First-principles data

| compound | space group | system | theory | remark | result |
|---|---|---|---|---|---|
| C6H6S6 | P21/c, no. 14 | at 3 GPa | TASK | - | directionally averaged hole effective mass (harmonic mean) 4.002 m_0 |
| lanthanum yttrium aluminum oxide LaYAl2O6 | Imm2, no. 44 | at 12 GPa | LAK | doubtful | directionally averaged hole effective mass (harmonic mean) 1.648 m_0 |
| IrPSe | P213, no. 198 | - | LDA | - | directionally averaged hole effective mass (harmonic mean) 0.462 m_0; Voigt–Reuss–Hill shear modulus 123.6 GPa; isotropic Young's modulus in the Voigt–Reuss–Hill (VRH) scheme 308.2 GPa; elastic stiffness constant C11 425.1 GPa; elastic stiffness constant C12 91.78 GPa |
| CsNaTa2O6 | Amm2 | - | vdW-DF-C09 | doubtful | directionally averaged hole effective mass (harmonic mean) 1.652 m_0 |